{"formula": "YZnGa", "sg": "Immm", "xc": "r2SCAN meta-GGA", "states at the Fermi level [per eV per atom]": 0.57}
{"formula": "ordered Si0.5Sn0.5", "sg": "P-6m2", "case": "-0.8% biaxial strain in the (0001) plane", "xc": "GFN1-xTB (tight binding)", "volume [Å³/atom]": 27.0}
{"formula": "MoMnInC", "sg": "P-3m1", "xc": "r2SCAN meta-GGA", "nearest neighbours (Mn–C) [Å]": 2.01, "nearest neighbours (Mo–C) [Å]": 2.11, "nearest neighbours (Mn–In) [Å]": 2.88}
{"formula": "Na/CdZnTe2(001) interface", "xc": "r2SCAN meta-GGA", "interface energy [J/m²]": -2.61}